1. Ag₂Ba₃C₆S₄ (R-3m): r²SCAN+rVV10 theoretical density 4.59 g/cm^3, signed distance to the hull of all other phases (positive above) 63 meV/atom, cohesive energy 5.72 eV per atom
2. TcScCaH₆ (F-43m): r²SCAN theoretical density 3.79 g/cm^3, signed distance to the hull of all other phases (positive above) -60 meV/atom
3. rutile-type palladium(II) fluoride: r²SCAN theoretical density 5.69 g/cm^3, cohesive energy 3.36 eV per atom; vs experimental value: density 5.76 g/cm³ (tetragonal, 298 K); PdF2 (phase not stated): cohesive energy 3.46 eV per atom (heats of formation)
4. NbGaK₂S₄ (I-42m): r²SCAN+rVV10 theoretical density 2.97 g/cm^3, signed distance to the hull of all other phases (positive above) 207 meV/atom, cohesive energy 4.14 eV per atom
5. CaMgHf2N4 (R-3m): r²SCAN theoretical density 8.19 g/cm^3, signed distance to the hull of all other phases (positive above) 15 meV/atom, cohesive energy 6.19 eV per atom
6. MnThSi₃ (I4mm): GGA-PBE theoretical density 7.22 g/cm^3, signed distance to the hull of all other phases (positive above) 19 meV/atom, cohesive energy 5.32 eV per atom, N(EF) 0.64 per eV per atom
7. La3S4 (I-43d): r²SCAN theoretical density 5.39 g/cm^3, signed distance to the hull of all other phases (positive above) 25 meV/atom, cohesive energy 5.84 eV per atom, N(EF) 0.94 per eV per atom; vs experimental value: density 5.34 g/cm³ (pycnometry), cohesive energy 971.2 kcal/mol, or 6.016 eV per atom
8. AlAuLi₂As₂ (Ibam): r²SCAN+rVV10 theoretical density 6.00 g/cm^3, signed distance to the hull of all other phases (positive above) 65 meV/atom, cohesive energy 3.36 eV per atom
9. LiSr2AlSi2 (Pmc21): r²SCAN theoretical density 3.11 g/cm^3, signed distance to the hull of all other phases (positive above) 38 meV/atom, cohesive energy 3.47 eV per atom, N(EF) 0.03 per eV per atom
10. normal spinel magnesium indium oxide: GGA-PBE theoretical density 5.70 g/cm^3, signed distance to the hull of all other phases (positive above) 26 meV/atom, cohesive energy 4.51 eV per atom
11. YGa₂N₃ (I-4m2): GGA-PBEsol theoretical density 5.606 g/cm^3, average distance from each atom to its closest neighbor 2.022 Å, unit cell dimension a 3.360 Å, cell length c 14.19 Å, average nearest-neighbor distance at the 4-coordinate Y site 2.204 Å
12. Pa₂MnO₆ (C2/c): r²SCAN+U theoretical density 8.95 g/cm^3